| Crystal | Symmetry | Case | Theory | Remark | Result |
|---|---|---|---|---|---|
| monoclinic Ca₂MgFeSi₄O₁₂ | C2, monoclinic | - | r²SCAN+U | - | calculated density 3.46 g/cc |
| tetragonal Sr₂Ni₃PtGe₄ | P4̄m2, tetragonal | - | r2SCAN | - | average volume of strontium atoms by Bader partitioning 17.1 Å³; average volume of nickel atoms by Bader partitioning 15.4 Å³; average volume of platinum atoms by Bader partitioning 22.9 Å³; average volume of germanium atoms by Bader partitioning 18.6 Å³ |
| orthorhombic Tl₂SnTeSe₅ | Cmc2₁, orthorhombic | - | r²SCAN+rVV10 | - | cohesive energy per atom 3.01 eV/atom; calculated density 6.69 g/cc; formation energy E_f calculated with spin–orbit coupling (SOC) -0.290 eV/atom |
| La2YScP4 | P2/m | - | r2SCAN | - | formation enthalpy -1.75 eV/atom |
| monoclinic Sr₃P₃N₇ | P2/c, monoclinic | - | r2SCAN | - | formation enthalpy -1.17 eV/atom |
| orthorhombic In₃Al₃B₂N₈ | Cmm2, orthorhombic | neutral N vacancy defect (site 4 of 4), calculated in a cell of 32 atoms | PBEsol | - | calculated largest energy gap near the Fermi level 0.848 eV; calculated energy gap between occupied and unoccupied states 0.056 eV |
| cubic Sc₃Mg₃Co | Fd3̄m, cubic | - | r2SCAN | - | magnetisation μ_0M 0.045 T; spin polarization ratio at the Fermi level 18 % |
| triclinic Rb₂AsPS₄ | P1, triclinic | - | LDA | doubtful | electron effective mass m* 0.96 mₑ |